Simulation summary

r²SCAN gives marcasite-type FeSe₂ in Pnnm a conventional cell volume (Z = 2) of 98.70 Å³ and a volume per atom of 16.45 Å³.